Calculated properties

At the DFT-r2SCAN level, Sr3Lu2O6 [I4/mmm] (remark: has imaginary modes; without LO-TO splitting) shows a highest zone-center phonon of 632 cm-1. According to r2SCAN+rVV10, Cs₂Pb₂O₃ (cesium lead oxide) [I2₁3] (remark: without LO-TO splitting) has a highest zone-center phonon of 595 cm-1. According to MACE-MPA-0 (machine-learned potential), YAu [P63/mmc] (remark: without LO-TO splitting) has a highest zone-center phonon of 130 cm-1. According to DFT-r2SCAN, ordered Sn₀.₁Ge₀.₃Si₀.₆ [I4̄m2] (uniaxial ε_[110] = -3%, ε⊥ = 0) (remark: without LO-TO splitting) has a highest zone-center phonon of 491 cm-1.